Simulation summary

KPt2S3 (R-3m) / DFT-PBE / magnetization M: 0.00 Bohr magnetons per atom